Simulation summary

formula  symmetry  method  result
Sc3ZrSn2N2  P3m1  r2SCAN  average Bader charge of Sc 1.59 e; average Bader charge of Zr 1.45 e; average Bader charge of Sn -1.09 e; average Bader charge of N -2.02 e
MnSnOCl2  Cmcm  r2SCAN+U+rVV10  average Bader charge of Mn 1.47 e; average Bader charge of Sn 1.32 e; average Bader charge of O -1.34 e; average Bader charge of Cl -0.72 e
Ba2MgAu6Al  R-3m  r2SCAN  average Bader charge of Ba 1.40 e; average Bader charge of Mg 1.56 e; average Bader charge of Au -1.06 e; average Bader charge of Al 2.01 e
Cr3Ni12Cu  P4/mmm  r2SCAN  average Bader charge of Cr 0.85 e; average Bader charge of Ni -0.21 e; average Bader charge of Cu 0.02 e
BaPd4Si2  P42/mnm  r2SCAN  average Bader charge of Ba 1.20 e; average Bader charge of Pd -0.48 e; average Bader charge of Si 0.35 e
Nb4InC2Se  P-6m2  r2SCAN  average Bader charge of Nb 1.37 e; average Bader charge of In -0.57 e; average Bader charge of C -1.90 e; average Bader charge of Se -1.10 e
La3AuIn3  C2/m  r2SCAN  average Bader charge of La 1.40 e; average Bader charge of Au -1.41 e; average Bader charge of In -0.93 e
LaRhCu2  Pmmn  r2SCAN  average Bader charge of La 1.33 e; average Bader charge of Rh -0.99 e; average Bader charge of Cu -0.17 e
YPd4In  F-43m  r2SCAN  average Bader charge of Y 1.76 e; average Bader charge of Pd -0.53 e; average Bader charge of In 0.37 e
Sc4NiZn3  P4/mmm  r2SCAN  average Bader charge of Sc 1.46 e; average Bader charge of Ni -1.67 e; average Bader charge of Zn -1.39 e
SrRhPdAs2  I-4m2  r2SCAN  average Bader charge of Sr 1.43 e; average Bader charge of Rh -0.37 e; average Bader charge of Pd -0.32 e; average Bader charge of As -0.37 e
MgCo6Zn6  Immm  r2SCAN  average Bader charge of Mg 1.63 e; average Bader charge of Co -0.26 e; average Bader charge of Zn -0.01 e
Fe2CoAl  Pmmm  r2SCAN  average Bader charge of Fe -0.28 e; average Bader charge of Co -1.10 e; average Bader charge of Al 1.67 e
InTe2  C2/m  r2SCAN+rVV10  average Bader charge of In 0.84 e; average Bader charge of Te -0.42 e
SnV4Se8  C2/m  r2SCAN  average Bader charge of Sn 1.13 e; average Bader charge of V 1.37 e; average Bader charge of Se -0.83 e
HfZr9In2  P4/mmm  r2SCAN  average Bader charge of Hf -0.28 e; average Bader charge of Zr 0.36 e; average Bader charge of In -1.49 e
Zr7Ir3  P63mc  r2SCAN  average Bader charge of Zr 1.16 e; average Bader charge of Ir -2.72 e
Ba2MgAg4Al3  P-4m2  r2SCAN  average Bader charge of Ba 1.23 e; average Bader charge of Mg 1.36 e; average Bader charge of Ag -1.42 e; average Bader charge of Al 0.62 e
Sc3Zn  Immm  r2SCAN  average Bader charge of Zn -2.13 e
Ca3Au8Al3  C2/m  r2SCAN  average Bader charge of Ca 1.47 e; average Bader charge of Au -1.24 e; average Bader charge of Al 1.85 e
Li3BiS3  R-3  r2SCAN  average Bader charge of Li 0.89 e; average Bader charge of Bi 1.39 e; average Bader charge of S -1.35 e
C28H16Cu2F8N2O10  P-1  r2SCAN+rVV10  average Bader charge of N -1.33 e; average Bader charge of H 0.23 e; average Bader charge of Cu 1.23 e; average Bader charge of C 0.51 e; average Bader charge of O -1.23 e; average Bader charge of F -0.68 e
La5CoAu2N  Cmc21  r2SCAN  average Bader charge of La 1.33 e; average Bader charge of Co -1.43 e; average Bader charge of Au -1.74 e; average Bader charge of N -1.74 e
MgIn2Al  I-4m2  r2SCAN  average Bader charge of Mg 1.51 e; average Bader charge of In -0.63 e; average Bader charge of Al -0.24 e
LaMn4S8  R-3m  r2SCAN  average Bader charge of La 1.97 e; average Bader charge of Mn 1.34 e; average Bader charge of S -0.92 e
LiGeSbF6  P3  r2SCAN+rVV10  average Bader charge of Li 0.92 e; average Bader charge of Ge 1.53 e; average Bader charge of Sb 2.22 e; average Bader charge of F -0.78 e
La4CoPt  C2/c  r2SCAN  average Bader charge of La 1.02 e; average Bader charge of Co -1.85 e; average Bader charge of Pt -2.25 e
Mg8InBi6  R-3  r2SCAN+rVV10  average Bader charge of Mg 1.51 e; average Bader charge of In 0.42 e; average Bader charge of Bi -2.09 e
Sr4BiAsN  Cmcm  r2SCAN+rVV10  average Bader charge of Sr 1.39 e; average Bader charge of Bi -1.84 e; average Bader charge of As -1.95 e; average Bader charge of N -1.75 e
K2TeBr4  I4/mmm  r2SCAN+rVV10  average Bader charge of K 0.86 e; average Bader charge of Te 0.67 e; average Bader charge of Br -0.59 e
Zr3GeAs2  Immm  r2SCAN  average Bader charge of Zr 1.65 e; average Bader charge of Ge -1.66 e; average Bader charge of As -1.64 e
Y12Co6Sn  Im-3  r2SCAN  average Bader charge of Y 1.25 e; average Bader charge of Co -1.87 e; average Bader charge of Sn -2.41 e